Simulation summary

Fr2MoOI5 (space group I4mm)
functional: r²SCANh
remark: not the ground state
unit-cell volume (Z = 2): 795.8 Å³
volume per atom: 44.21 Å³

Sr7Co2O10 (strontium cobalt oxide) (space group Imm2)
functional: r²SCAN+U
unit cell volume: 581.0 Å³
number of formula units Z: 2

KV2O2F5 (space group I4/mmm)
functional: r²SCAN+rVV10
volume of the unit cell: 241.8 Å³
number of formula units Z: 2

Rh-Co compound RhCo (space group P-3m1)
functional: DFT-PBE
volume of the conventional unit cell (Z = 3): 76.39 Å³
volume per atom: 12.73 Å³

NaNbSe2 (space group P63/mmc)
functional: r²SCAN+rVV10
cell volume V (Z = 2): 161.1 Å³

LiAsF6 (space group Fm-3m)
functional: DFT-r2SCAN
unit cell volume: 421.9 Å³
number of atoms in the cell: 32

B1 CsH
functional: PET-OMAD-S (machine-learned potential)
unit cell volume (Z = 4): 244.5 Å³

K2CoO3 (potassium cobalt oxide) (space group Cmme)
functional: r²SCAN+U
unit cell volume: 436.3 Å³
number of atoms in the cell: 24

Ti2NbO5 (titanium niobium oxide) (space group P-1)
functional: r²SCAN+U
cell volume V: 566.9 Å³
number of atoms in the cell: 48

Re-Co-Al compound Re2CoAl3 (space group P4/mmm)
functional: MACE-MPA-0 (machine-learned potential)
unit cell volume (6 atoms): 79.18 Å³

In2TeS4 (space group C2/m)
functional: DFT-r2SCAN
unit-cell volume: 367.9 Å³
number of atoms in the cell: 14
volume per atom: 26.28 Å³

NbW2ReS8 (niobium tungsten rhenium sulfide) (space group Pmm2)
functional: rev-vdW-DF2
unit cell volume: 214.5 Å³
number of atoms in the cell: 12

ZnGeO3 (space group C2/m)
functional: MACE-MPA-0 (machine-learned potential)
unit cell volume (20 atoms): 221.1 Å³

Mg2SiGeO6 (space group R3)
functional: DFT (LDA)
conventional cell volume (hexagonal axes, 30 atoms): 272.3 Å³

Sn3Si2Ge2C3 (space group Cm)
functional: DFT-HSE06
unit cell volume: 338.5 Å³
number of atoms in the cell: 20

Cs3P7 (cesium phosphide) (space group R3)
functional: HSEsol
volume of the conventional unit cell (hexagonal axes, Z = 3): 1048 Å³
volume per atom: 34.95 Å³